{"compound": "BaSnS3", "space_group": "Pnma", "system": "Al on Sn's site, in the growth that favours it most", "method": "r2SCAN+rVV10 with HSE06 band edges", "formation energy (EF = Eg/2) [eV]": 1.02}
{"compound": "hexagonal Y₂O₂S", "system": "electrons", "method": "HSE06+SOC", "(S²σ/τ)_max at T = 600 K subject to abs(S) ≥ 100 μV/K [×10¹⁰ W/(m K² s)]": 22}
{"compound": "beta-Ga₂Se₃", "system": "Gaᵢ defect", "method": "DD-RSH-CAM", "remark": "further charges may be stable", "(+/3+) CTL above the VBM [eV]": 1.29, "(+/3+) CTL below the CBM [eV]": 1.23, "(−/+) CTL above the VBM [eV]": 2.35, "(−/+) CTL below the CBM [eV]": 0.17}
{"compound": "VCa₂SrCl₈", "space_group": "P2/m, #10", "method": "hybrid DFT (HSE06)", "calculated electronic band gap [eV]": 4.34}